First-principles data

Q: What does PBEsol+SOC give for Pt6NiBi in P4/mmm?
A: The magnetic moment is 0.14 μB per atom.